We ran MACE-MPA-0 (machine-learned potential) on AgAlSiO4 in No. 82 and found that its conventional cell volume (Z = 6) is 600.4 Å³ and its volume per atom is 14.30 Å³. When Pb3CdTeS3 in No. 47 is calculated with r2SCAN meta-GGA, the volume of the conventional unit cell (Z = 1) is 219.2 Å³ and the volume per atom is 27.40 Å³. When half-Heusler TiPtSn in F-43m is calculated with r2SCAN meta-GGA, the volume of the conventional unit cell (12 atoms) is 237.1 Å³ and the volume per atom is 19.76 Å³. When LiNi2RhO6 in C2/m is calculated with r2SCAN meta-GGA, the unit cell volume is 207.8 Å³ and the number of atoms in the cell is 20. When intermetallic FePd6Au in No. 123 is calculated with MACE-MPA-0 (machine-learned potential), the volume of the conventional unit cell (Z = 1) is 123.3 Å³. We ran HSE06 hybrid DFT on the rubidium samarium copper sulfide RbSm2CuS4 in No. 63 and found that its unit cell volume is 789.4 Å³, its number of atoms in the cell is 32 and its volume per atom is 24.67 Å³. When Ga4NPSb2 in No. 160 is calculated with PET-MAD-S 1.6 (machine-learned potential), the unit cell volume (hexagonal axes, Z = 3) is 530.2 Å³. When intermetallic MgYZn2 in No. 225 is calculated with SCAN, the conventional cell volume (16 atoms) is 309.8 Å³.